First-principles data

| crystal | symmetry | case | method | remark | result |
|---|---|---|---|---|---|
| Fr8CmO6 | P-1 | - | r2SCAN+rVV10 | - | energy above hull 41 meV/atom; density 7.91 g/cm³; net moment 6 μB per formula unit; formation energy with spin-orbit coupling -1.554 eV/atom |
| Sr2CuUS5 | Cmc21 | - | r2SCAN | - | mean electron mass 9.80 m_e |
| orthorhombic MgPd2Si | Pnma | - | r2SCAN | - | field gradient Vzz (Mg) 0.69 ×10²¹ V/m²; field gradient's asymmetry (Mg) 0.88; quadrupole coupling size (Mg) 3.32 MHz; highest NQR line (Mg) 0.896 MHz; field gradient Vzz (Pd) -4.86 ×10²¹ V/m²; field gradient's asymmetry (Pd) 0.80 |
| cubic Fe3IrO6 | Ia-3 | - | r2SCAN | - | largest atomic moment 3.78 μB; magnetisation 0.00 T; lead of parallel spins over the best other order -161 meV per magnetic atom |
| trigonal TiMoSe2S2 | P3m1 | - | HSE06 | - | theoretical band gap 0.00 eV |
| HfNb3O8 | R-3m | - | HSE06 | - | density of states within about 0.4 eV of the Fermi level 0.527 states/eV per atom |
| trigonal WMo2S5Te | P3m1 | +1% biaxial strain parallel to (0001), zero out-of-plane strain | GFN1-xTB (tight binding) | doubtful: it relaxed to a cell whose proportions differ from the given one's by over 8%; without LO-TO splitting | top optical phonon 438 cm-1 |
| Ti2Si3C5 | P3m1 | - | SCAN | - | mean electron mass 0.68 m_e |
| rhombohedral Ba7Fe(BO3)6 | R-3 | 300 K | r2SCAN+U | metallic, and in good metals electrons carry most of the heat; the lattice part leaves out scattering by electrons, so may be too high | lattice thermal conductivity (a) 1.0 W/(m K); lattice thermal conductivity (b) 1.0 W/(m K); lattice thermal conductivity (c) 1.1 W/(m K) |
| cubic NaBaFeCmO6 | F-43m | - | HSE06 | - | sizes of the largest moments within atomic spheres (Cm) 5.17 μB; sizes of the largest moments within atomic spheres (Fe) 3.71 μB; sizes of the largest moments within atomic spheres (O) 0.13 μB |
| hexagonal Y10NiAl3 | P63/mmc | - | r2SCAN | - | hydrostatic bulk modulus 54.1 GPa |
| Re(0001) on top of MgCO3(10−14) | - | - | r2SCAN+rVV10 with HSE06 band edges | - | electron barrier 2.55 eV |